AlB2-type HfB2 (P6/mmm): theory against experiment

Shear modulus: calculated: GGA-PBE 243.1 GPa; BEEF-vdW 245 GPa; PBE0 269 GPa; GGA-PBEsol 256.7 GPa; LDA 264 GPa; PET-OMat-S (machine-learned potential) 237.2 GPa; revPBE+D3 263 GPa; PBE+D3 256 GPa; HSE 263 GPa; HSE06+D3 285 GPa; r2SCAN+D3 260 GPa; MS2 258 GPa; r²SCAN 253 GPa; optB88-vdW 234 GPa | experiment: 236 GPa (hexagonal, average shear modulus); 223 GPa (ceramic)
Density: calculated: GGA-PBEsol 11.38 g/cm³; r2SCAN+rVV10 11.27 g/cm³; GGA-PBE 11.12 g/cm³; r²SCAN 11.21 g/cm³ | experiment: 11.19 g/cm³; 11.2 g/cm³ (ceramic, bulk density); 11.01 g/cm³
Young's modulus: calculated: HSE 591 GPa; PBE+D3 579 GPa; HSEsol 613 GPa; GGA-PBE 552.5 GPa; HSE06+D3 636 GPa; r²SCAN 572 GPa; r2SCAN+D3 586 GPa; vdW-DF-cx 563 GPa; MACE-MPA-0 (machine-learned potential) 521.2 GPa; r2SCAN+rVV10 578 GPa; PBE0 601 GPa; MS2 587 GPa; GGA-PBEsol 581.8 GPa; LDA 600.7 GPa | experiment: 500 GPa (298 K)
Entropy at 300 K: calculated: GGA-PBE 42.9 J/(K mol HfB2); PET-OMAD-S (machine-learned potential) 45.69 J/(K mol HfB2); LDA 41.04 J/(K mol HfB2); GGA-PBEsol 41.61 J/(K mol HfB2) | experiment: 10.2 cal/(mol K) (standard entropy, 298 K); 42.9 J/(mol K) (standard entropy, hexagonal, 298 K)
Lattice constant c: calculated: LDA 3.421 Å; HSE 3.455 Å; optB86b-vdW 3.483 Å; BEEF-vdW 3.491 Å; r²SCAN 3.479 Å; B3LYP 3.53 Å; GGA-PBE 3.487 Å; r2SCAN-L 3.504 Å; PBE0 3.477 Å; GGA-PBEsol 3.449 Å; optB88-vdW 3.507 Å; vdW-DF-cx 3.469 Å; r2SCAN+D3 3.464 Å; MS2 3.49 Å | experiment: 3.47 Å (ZrB2 type, hexagonal, X-ray diffraction)
Cohesive energy: calculated: RPA, on the r2SCAN structure 6.87 eV/atom; r2SCAN+rVV10 7.53 eV/atom; r²SCAN 7.32 eV/atom; GGA-PBE 7.31 eV/atom | experiment: 494 kcal/mol, or 7.14 eV per atom (derived from formation enthalpy at 298 K); 7.24 eV per atom (hexagonal, atomization energy from thermochemical data at 298 K)